Crystal  Space group  Method  Result
Al3 In5 P8  C2/m, No. 12  DFT (r2SCAN)  unit-cell volume 620.8 Å³; number of formula units Z 2
Heusler Pd2ZrAl  -  r2SCAN+rVV10  unit-cell volume 262.6 Å³; number of formula units Z 4
Br2 O1 Ti1  Imm2, No. 44  r2SCAN+rVV10  unit-cell volume (Z = 2) 175.3 Å³; volume per atom 21.91 Å³
Ag2 Fe1 Ni1 Se4  I-4, No. 82  r2SCAN+rVV10  unit-cell volume 364.8 Å³; number of atoms in the cell 16
Cu7 Sb1  P4/mmm, No. 123  DFT (r2SCAN)  unit-cell volume 103.0 Å³; number of atoms in the cell 8; volume per atom 12.88 Å³
Au1 K1 O2  Cmcm, No. 63  DFT-PBE  unit-cell volume (16 atoms) 333.1 Å³
Mo1 S1 Se1  P-6m2, No. 187  PBE+D3(BJ)  unit-cell volume 221.9 Å³; number of atoms in the cell 12
In4 La1 Sr3  P4/mmm, No. 123  DFT (r2SCAN)  unit-cell volume 262.2 Å³; number of atoms in the cell 8
Nb1 O4 V1  I41md, No. 109  PET-OMat-S (machine-learned potential)  unit-cell volume 279.5 Å³; number of atoms in the cell 24
N5 Ti4 Y1  P21/m, No. 11  DFT (r2SCAN)  unit-cell volume 209.0 Å³; number of atoms in the cell 20
Cs1 Li1 O3 Te1  R3m, No. 160  r2SCANh  unit-cell volume (hexagonal axes) 362.0 Å³; number of atoms in the cell 18
sphalerite (ZnS)  -  MS2  unit-cell volume 156.9 Å³; number of atoms in the cell 8; volume per atom 19.61 Å³
Sb2 Sc1 Y2 Zr1  P-4m2, No. 115  DFT (r2SCAN)  unit-cell volume (Z = 1) 153.7 Å³
Ag2 Be1 Sn1 Te4  I-42m, No. 121  hybrid DFT (HSE06)  unit-cell volume 484.8 Å³; number of formula units Z 2
Be1 Cd5 Te6  P3m1, No. 156  SevenNet-l3i5 (machine-learned potential)  unit-cell volume 410.7 Å³; number of formula units Z 1; volume per atom 34.23 Å³
C2 Mg1 Na2 O6  R-3m, No. 166  DFT-PBEsol  unit-cell volume (hexagonal axes) 351.0 Å³; number of atoms in the cell 33
C1 N1 Sb2 Ti4  P-3m1, No. 164  PET-OMAD-S (machine-learned potential)  unit-cell volume 114.5 Å³; number of atoms in the cell 8
rock-salt BaO  Fm-3m  DFT (r2SCAN)  unit-cell volume (8 atoms) 170.3 Å³; volume per atom 21.28 Å³
C4H12Si  Pnma, No. 62  rVV10  unit-cell volume 612.7 Å³; number of formula units Z 4
Sb1 Sc1 Se3  P21/m, No. 11  r2SCAN+rVV10  unit-cell volume 263.2 Å³; number of formula units Z 2
ThOSe  P4/nmm  r2SCAN+rVV10  unit-cell volume 114.1 Å³; number of atoms in the cell 6
Be1 Mg1 S2  P41212, No. 92  r2SCAN+rVV10  unit-cell volume 298.2 Å³; number of formula units Z 4
B2 RbBr  -  DFT-PBEsol  unit-cell volume 66.73 Å³; number of atoms in the cell 2; volume per atom 33.36 Å³
rosiaite (PbSb2O6)  -  RPBE  unit-cell volume 145.7 Å³; number of atoms in the cell 9